1. ordered CdS0.8Se0.2 in R-3m, #166, (11-20) slab, 3.8-Å-thick slab: r2SCAN+D4 surface energy 0.6 J m⁻²
2. BaAg2SnS2Se2 in C2, #5, ε_biax = -2% in the (001) plane: r²SCAN strain energy per atom 3.502 meV per atom, average in-plane stress (σxx + σyy)/2 (tensile > 0) -1.063 GPa
3. thallium barium iodide (TlBa3I2) in Immm, #71: r2SCAN+rVV10 Tl 6s partial density of states at the Fermi level per eV per Tl atom 0.012, Tl 6p partial density of states at the Fermi level per eV per Tl atom 1.19, Ba 5d partial density of states at the Fermi level per eV per Ba atom 0.60, I 5p partial density of states at the Fermi level per eV per I atom 0.022
4. Fe-Sn compound Fe5Sn in C2/m, #12, in the ferromagnetic phase: PBEsol calculated energy band gap 0.0 eV
5. Rh5GaAl4 in P4/mmm: r²SCAN EFG Vzz (Ga) -0.85 ×10²¹ V/m², η of the EFG at Ga 0.00, magnitude of the Ga quadrupole coupling constant 3.51 MHz, highest-frequency Ga NQR line 1.76 MHz
6. Cs2CdTiMo4O16 in P-1, #2, (001) slab: r²SCAN (remark: may be polar) surface energy 0.7 J m⁻²
7. thiospinel CuIr2S4 in Fd-3m, #227: r²SCAN Fermi-level density of states g(EF) in the presence of SOC 0.58 per eV per atom, cohesion energy calculated with SO coupling 4.56 eV per atom
8. lithium copper sulfide (Li5CuS3) in C2/c, #15: r²SCAN ΔE(VB1–VB2) 0.02 eV
9. yttrium palladium sulfide (Y2PdS) in Cmcm, #63: r²SCAN mean Bader charge on yttrium atoms 1.71 e, mean Bader charge on palladium atoms -1.74 e, mean Bader charge on sulfur atoms -1.68 e
10. francium bismuth fluoride (FrBiF6) in R-3, #148: r2SCAN shifted to the HSE06 gap + spin-orbit coupling direct absorption edge (α = 1 μm⁻¹) 4.98 eV, calculated offset of the absorption onset above the band gap 0.15 eV, direct absorption edge (α = 10 μm⁻¹) 5.25 eV, direct contribution to the absorption coefficient at 589 nm 0.00 per μm, ideal solar cell efficiency for a 0.5 μm thick absorber with direct absorption only 0.0 %
11. Nd-Ni-Al compound NdNi2Al3 in P6/mmm, #191: r²SCAN average volume of neodymium atoms by Bader partitioning 19.4 Å^3, average volume of nickel atoms by Bader partitioning 21.0 Å^3, average volume of aluminum atoms by Bader partitioning 12.2 Å^3
12. Sr2YCu2CoO7 in Fmmm: r2SCAN+U NV (300 K) 1.1e+20 cm^-3, energy separation to the next valence band of the same spin 0.00 eV, energy offset to the valence-band maximum of the other spin channel 0.02 eV
13. monoclinic GdNbO4(010)/tetragonal HfO2(100) junction: r2SCAN+rVV10 with HSE06 band edges (remark: 4f levels left out) valence band offset of GdNbO4 with respect to HfO2 -0.709 eV, conduction band offset of GdNbO4 with respect to HfO2 -1.83 eV
14. erbium nickel boride (ErNi2B2) in C2/c, #15: r²SCAN (remark: metallic, and in good metals electrons carry most of the heat) K/μ 2.38, vl 5.65 km s⁻¹, transverse elastic wave velocity vt 2.93 km s⁻¹, Debye sound velocity vD 3.28 km s⁻¹, Debye temperature θD 430 K, minimum lattice thermal conductivity κ_min 1.2 W/m·K
15. SrTa2Sb2O9 in Fmm2, #42: r²SCAN calculated direct band gap 2.68 eV
16. La2NiAl6Si4 in R-3m: r²SCAN closest Ni–Al contact distance 2.39 angstrom, closest Al–Si contact distance 2.49 angstrom, closest La–Si contact distance 3.04 angstrom
17. rhodium boride (Rh3B) in Pnma, #62, (021) slab: r²SCAN surface energy 2.3 J m⁻²
18. beta-NiGa: r²SCAN shear modulus of elasticity 50.5 GPa, modulus of elasticity 138 GPa, Poisson's ratio (μ) 0.37, D_calc 8.95 g/cm3, bulk modulus −V(∂P/∂V) 178 GPa, universal anisotropy factor AU 4.2
19. ordered CuAlTe0.5Se0.5S in P1, #1: HISS calculated energy band gap 2.9 eV
20. hexagonal MoP(10-10)/hexagonal Ba4Ta2O9(10-10) junction: r2SCAN+rVV10 minimum distance across the interface d_min 3.23 angstrom, interfacial dipole energy 1.53 eV
21. calcium zinc tungsten nitride (Ca2ZnWN4) in Pmn2_1, #31: r²SCAN electron effective mass m* 1.90 m_e
22. titanium gallium silicide (TiGaSi) in Cmcm, #63, P = 6 GPa: PET-OMat-S (machine-learned potential) min. optical phonon freq. at Γ (imag. as negative) 108.0 1/cm
23. Zr5SbAs2 in I4/mcm, #140: r²SCAN number of 4s electrons per arsenic atom in filled states 1.5, centre of gravity of the occupied As 4s states with respect to the Fermi energy -11.87 eV, number of 4p electrons per arsenic atom in filled states 3.6, centre of gravity of the occupied As 4p states with respect to the Fermi energy -4.05 eV
24. Nb-Fe-Al compound NbFe8Al3 in P3m1, #156: r²SCAN average volume of niobium atoms by Bader partitioning 14.7 Å^3, average volume of iron atoms by Bader partitioning 13.7 Å^3, average volume of aluminum atoms by Bader partitioning 10.4 Å^3